We ran DFT-PBEsol on Ti3NbCN3 (P3m1) and found that its lowest zone-center optical phonon frequency (negative if imaginary) is 92.76 cm⁻¹.
We ran r2SCAN+rVV10 on PaPdBa2S5 (Cmc21) and found that its Fermi-level DOS projected onto Ba 5d orbitals (per eV per Ba atom) is 0.044, its Fermi-level DOS projected onto Pd 4d orbitals (per eV per Pd atom) is 0.76, its Fermi-level DOS projected onto Pa 6d orbitals (per eV per Pa atom) is 0.11, its Fermi-level DOS projected onto Pa 5f orbitals (per eV per Pa atom) is 0.26 and its Fermi-level DOS projected onto S 3p orbitals (per eV per S atom) is 0.20.
We ran r2SCAN+U on V4O5F7 (P1) and found that its Nv at 300 K is 1.8e+20 cm⁻³, its separation of the two highest valence bands in the VBM spin channel is 0.10 eV and its absolute energy difference between the majority- and minority-spin VBMs is 1.65 eV.
We ran DFT (r2SCAN) on Co4Ni4Rh (I4/mmm) and found that its Fermi-level DOS projected onto Co 3d orbitals (per eV per Co atom) is 0.90, its Fermi-level DOS projected onto Ni 3d orbitals (per eV per Ni atom) is 0.87 and its Fermi-level DOS projected onto Rh 4d orbitals (per eV per Rh atom) is 0.62.
We ran r2SCAN+rVV10 on GaGeI (Cmcm) and found that its energy above the convex hull is 0.0 meV per atom, its cohesive energy is 3.13 eV/atom, its volumetric mass density is 4.98 g cm⁻³ and its formation energy per atom including spin-orbit coupling is -0.270 eV/atom.
We ran r2SCAN+rVV10 on I41/amd TiO2(101) on F-43m BN(110) and found that its work of separation is 1.39 J m-2, its smallest cross-interface atomic separation is 1.51 angstrom and its dipole-induced potential shift at the interface is -1.37 eV.
We ran MGGAC on TiCsSe2 (C2/c) and found that its magnetization M is 0.3 Bohr magnetons per atom.
When La2Ge (P-62m) is calculated with DFT (r2SCAN), the G is 21.8 GPa, the Young's modulus is 56.7 GPa, the Poisson's ratio σ is 0.30, the volumetric mass density is 6.30 g cm⁻³, the bulk modulus is 48.0 GPa and the A^U is 0.07.